formula  symmetry  case  theory  remark  result
Hf4TaSSe9  No. 1  neutral selenium vacancy (V_{Se}) (site 5 of 9), 30-atom host supercell  HSE06+D3(BJ)  -  DOS within ~0.4 eV of E_F 0.101 states/eV per atom
Y8AuSe4S3  No. 166  -  DFT-r2SCAN  -  G-modulus 42.0 GPa; E 107 GPa; Poisson's ratio σ 0.28; crystallographic density D_x 5.89 g/cm3; hydrostatic bulk modulus 80.8 GPa; universal anisotropy 1.6
diamond cubic Si  No. 227  substitutional barium (Ba_{Si}), under the most favorable growth conditions for the defect  r2SCAN with HSE06 band edges  -  E_f(q = +2, E_F = E_VBM) 4.20 eV; E_f(q = +1, E_F = E_VBM) 4.23 eV; E_f(q = 0, E_F = E_VBM) 4.65 eV; E_f(q = -1, E_F = E_VBM) 5.63 eV; E_f(q = -2, E_F = E_VBM) 7.00 eV
Hf3Se  No. 63  -  DFT-r2SCAN  -  incompressibility 128 GPa
LiTi3Se6  No. 164  -  DFT-r2SCAN  -  mean-field ordering temperature 200 K; Weiss constant θ 200 K
CsSrCuF6  No. 74  -  DFT-r2SCAN  -  CBM effective mass 4.90 m_e
Pbcn CaB2O4(101)/Ibam SiSe2(010) interface  -  -  r2SCAN+rVV10 with HSE06 band edges  -  valence band offset E_v(CaB2O4) − E_v(SiSe2) -2.29 eV; conduction band offset E_c(CaB2O4) − E_c(SiSe2) 2.28 eV
C26H32Cd2N6O12  P-1  -  r2SCAN+rVV10  -  average volume of nitrogen atoms by Bader partitioning 13.0 Å³; average volume of hydrogen atoms by Bader partitioning 5.0 Å³; average volume of cadmium atoms by Bader partitioning 15.3 Å³; average volume of carbon atoms by Bader partitioning 8.8 Å³; average volume of oxygen atoms by Bader partitioning 16.9 Å³
FePt2Ni  No. 47  -  DFT-HSE06  -  DOS within ~0.2 eV of E_F 0.308 states/eV per atom; spin polarisation in the vicinity of the Fermi level -29.57 %; maximum site-projected spin moment 3.593 μB
Ni3Pt2  No. 139  -  DFT-r2SCAN  -  interband imaginary permittivity ε″ at 0.5 eV 87; interband imaginary permittivity ε″ at 0.75 eV 51; interband imaginary permittivity ε″ at 1 eV 44; interband imaginary permittivity ε″ at 1.25 eV 37; interband imaginary permittivity ε″ at 1.5 eV 30; interband imaginary permittivity ε″ at 2 eV 19
Mg8In2Ga3  No. 65  -  DFT-r2SCAN  -  interband imaginary permittivity ε″ at 3 eV 13; interband imaginary permittivity ε″ at 5 eV 2.2
Ho2LuRu2Si3  No. 63  -  DFT-r2SCAN  4f moments left out  net spin moment 0.0 μB/atom